[r²SCAN] Ba1 O7 W2 [C2/c, #15]: density = 7.07 g/cm³, energy above competing phases = 12 meV/atom, cohesive energy = 6.42 eV/atom
[r²SCAN] Ag2 Al4 Cu1 Pt1 [P3m1, #156]: density of states within about 0.2 eV of the Fermi level = 0.174 states/eV per atom
[r²SCAN+rVV10] tetragonal Ta₂B (001)/cubic NiMnSb (100) interface: work of separation = 4.63 J/m², shortest distance across = 2.46 Å, contact potential = 1.05 eV
[HSE] strontium dialuminate (SrAl₄O₇) [C2/c, #15], selenium-for-aluminum substitution (site 1 of 2), 1-in-8 replacement: lattice constant a = 13.34 Å, lattice constant b = 9.125 Å, lattice constant c = 5.471 Å, mean distance from the doped site to its 4 nearest neighbours = 2.049 Å, change in volume per atom = 1.505 %
[SevenNet-0 (machine-learned potential)] Ga2 Mg1 Ti2 [P4/mbm, #127]: volume = 17.3 Å³ per atom
[r²SCAN] A15 Zr₃Au: unscreened plasma energy of free electrons = 3.74 eV, lowest plasmon = 15.71 eV, plasmonic quality −ε1/ε2 at 633 nm = 0.64, sunlight absorbed by an opaque piece = 33 %, daylight through a 10 nm film = 20 %, mean interband ε2 from 800 to 2500 nm = 50
[r²SCAN] Au3 S1 Zr5 [P6₃/mcm, #193]: field gradient Vzz (S) = -2.70 ×10²¹ V/m², field gradient's asymmetry (S) = 0.00, quadrupole coupling size (S) = 4.54 MHz, highest NQR line (S) = 2.27 MHz
[r²SCAN] Li4HF3 [Pm-3m], +2.25% shear strain between [110] and [001]: lowest optical phonon at the zone centre (negative if imaginary) = 244.2 cm⁻¹, mean electronic relative permittivity = 2.226, long-wavelength refractive index (mean over directions) = 1.492
[r²SCAN+D3] strontium copper oxychloride (Sr₂CuO₂Cl₂) [I4/mmm, #139]: spin moment of Cu = 0.50 μB; vs expt.: ordered moment 0.34 μB (K2NiF4 type, single crystal, for Cu, 10 K, neutron diffraction)
[r²SCAN] Y2Rh3Ir2B4 [Fmmm]: nearest neighbours (Rh–B) = 2.11 Å, nearest neighbours (Ir–B) = 2.21 Å, nearest neighbours (Y–B) = 2.98 Å
[r²SCAN] Mg5Rh2AgIn2 [P4/mbm]: interband ε2 (3 eV) = 11, interband ε2 (5 eV) = 3.8
[r²SCAN] Pd2 Sc1 Y3 [Immm, #71]: states at the Fermi level per eV per atom of its element (Y 4d) = 1.43, states at the Fermi level per eV per atom of its element (Sc 3d) = 1.22, states at the Fermi level per eV per atom of its element (Pd 4d) = 0.15
[r²SCAN+rVV10] CaCl2 [P42/mnm]: hole mass (in the ab plane) = 2.1 m_e, hole mass (along c) = 2.5 m_e
[r²SCAN+rVV10 shifted to the HSE06 gap] CsRb2Ca2Cl7 [I4/mmm]: refractive index at 589 nm (across c) = 1.63, refractive index at 589 nm (along c) = 1.64
[r²SCAN] Ba1 O5 Pd1 Pr2 [P4/mbm, #127], 600 K: lattice thermal conductivity = 1.6 W/(m K), isotopically pure lattice thermal conductivity = 1.6 W/(m K), lattice thermal conductivity in 100 nm grains = 1.5 W/(m K), lattice thermal diffusivity = 0.61 mm²/s, isochoric heat capacity = 2.57 MJ/(m³ K), heat capacity weighted anharmonic linewidth percent of frequency = 6.7
[r²SCAN+rVV10] KNaZrSe3 [C2/c]: electron mass (at 5° from [10−1]) = 0.65 m_e, electron mass (at 4° from [101]) = 1.8 m_e, electron mass (along b) = 2.1 m_e
[GGA-PBEsol] Mo1 Ta2 V1 [Fm3̄m, #225]: lowest optical phonon at the zone centre (negative if imaginary) = 153.2 cm⁻¹
[r²SCAN] Ga1 Ni1 Rh2 Sc4 [R3̄m, #166]: resistivity times mean free path along worst axis = 12.8 ×10⁻¹⁶ Ω m²
[r²SCAN + SOC] hcp nickel: orbital moments (spins along c, Ni) = 0.050 μB, orbital moments (spins along a, Ni) = 0.054 μB
[BLYP] titanium carbide (TiC) [P6₃/mmc, #194]: density of states within about 0.2 eV of the Fermi level = 0.268 states/eV per atom, mean Fermi velocity = 4.036 10⁵ m/s, shear modulus (Hill average) = 126.5 GPa, Young's modulus (Hill average) = 315.5 GPa, energy relative to the rocksalt structure = 404.7 meV/atom, Poisson's ratio (Hill average) = 0.247; vs expt.: TiC (face centered cubic, Fm-3m): shear modulus 186 GPa; TiC (fcc, Fm-3m): Young's modulus 451 GPa; TiC (rock salt, Fm-3m): Poisson's ratio 0.182
[HSE] copper cadmium germanium selenide (Cu₂CdGeSe₄) [Pmn2₁, #31], germanium-on-copper antisite defect: transition level above valence band (+1/0) = 0.94 eV, transition level below conduction band (+1/0) = 0.00 eV
[r²SCAN] Cr1 S4 Y2 [Pca2₁, #29]: elastic constant (C44) = 30.0 GPa, elastic constant (C55) = 38.7 GPa, elastic constant (C66) = 46.5 GPa
[r²SCAN] Nb1 Ni2 Ti1 Zn2 [P3̄m1, #164], under 5 GPa pressure: lowest optical phonon at the zone centre (negative if imaginary) = 104.8 cm⁻¹
[r²SCAN] Ga1 Pd2 Y1 [Pnma, #62]: highest mode slope = 4.0 cm-1/GPa, highest mode Gruneisen parameter = 1.92, least Gruneisen parameter of modes from 50 cm-1 = 1.1, bulk modulus = 117 GPa